When monoclinic Cu3Sn4 [No. 12] is calculated with r²SCAN, the bulk modulus B is 80 GPa.
When hexagonal Dy3FeGaSe7 [No. 173] is calculated with r²SCAN, the bulk modulus B is 57 GPa.
We ran r2SCAN+rVV10 on rhombohedral PbHfO3 [No. 148] and found that its bulk modulus B is 51 GPa. When PbHfO3 (orthorhombic perovskite, Pbam) is measured, the bulk modulus is 142 GPa.
We ran r²SCAN on Ir2AgGa2 [P4/mbm] and found that its bulk modulus B is 193 GPa.
When Fe6CoMn2Ni3 [P4mm] is calculated with PET-OMat-S (machine-learned potential), the bulk modulus B is 157 GPa.
We ran r²SCAN on CaMoB3 [P21/m] and found that its bulk modulus B is 175 GPa.
When KMgBO3 [P213] is calculated with r²SCAN, the bulk modulus B is 62 GPa.
When hexagonal Co2Al5 [No. 194] is calculated with GGA-PBEsol, the bulk modulus B is 137 GPa.
We ran r²SCAN on monoclinic Hf3Zr2Pt2 [No. 12] and found that its bulk modulus B is 135 GPa.
We ran r²SCAN on LaSi [Cmcm] and found that its bulk modulus B is 66 GPa.
We ran r²SCAN on tetragonal Mg3Pd4Si [No. 139] and found that its bulk modulus B is 119 GPa.
When cubic HfMnIrRh [No. 216] is calculated with GGA-PBEsol, the bulk modulus B is 212 GPa.
When tetragonal ScCo2B2 [No. 139] is calculated with r²SCAN, the bulk modulus B is 184 GPa.
When rhombohedral GdCuO3 [No. 167] is calculated with r²SCAN, the bulk modulus B is 187 GPa.
When triclinic La4As2O4S5 [No. 1] is calculated with r²SCAN, the bulk modulus B is 56 GPa.
When tetragonal Ti2Pt2AlSb [No. 122] is calculated with r²SCAN, the bulk modulus B is 151 GPa.
When tetragonal Mg6ZnAl [No. 123] is calculated with PET-OMAD-S (machine-learned potential), the bulk modulus B is 40 GPa.
When monoclinic MgMn2Ge4O12 [No. 5] is calculated with r2SCAN+U, the bulk modulus B is 115 GPa.
When Rb2CdF4 [I4/mmm] is calculated with r²SCAN, the bulk modulus B is 44 GPa.
When rhombohedral MgAuF6 [No. 148] is calculated with r²SCAN, the bulk modulus B is 34 GPa.
When Lu2GeMoO8 [I-4] is calculated with PET-MAD-S 1.6 (machine-learned potential), the bulk modulus B is 154 GPa.
We ran HSE on rhombohedral LaCu2Al [No. 166] and found that its bulk modulus B is 70 GPa.
We ran r²SCAN on rhombohedral SrOs3PtSb12 [No. 148] and found that its bulk modulus B is 106 GPa.
When NpAsSe [P21/m] is calculated with r²SCAN, the bulk modulus B is 68 GPa.
When tetragonal Fe2CoRhN [No. 123] is calculated with r²SCAN, the bulk modulus B is 219 GPa.
We ran r²SCAN on orthorhombic PrCo2Al8 [No. 55] and found that its bulk modulus B is 111 GPa.
When tetragonal MgGaAlS4 [No. 82] is calculated with r²SCAN, the bulk modulus B is 45 GPa.
We ran r²SCAN on MoPd12Sn3 [P4/mmm] and found that its bulk modulus B is 176 GPa.
We ran GGA-PBEsol on BaPdTe [P-6m2] and found that its bulk modulus B is 58 GPa.
When hexagonal Ru5Cu [No. 187] is calculated with MACE-MPA-0 (machine-learned potential), the bulk modulus B is 278 GPa.
We ran r²SCAN on tetragonal ScFe2CoC [No. 123] and found that its bulk modulus B is 140 GPa.
We ran r²SCAN on orthorhombic Sr2IrPdAl4 [No. 38] and found that its bulk modulus B is 61 GPa.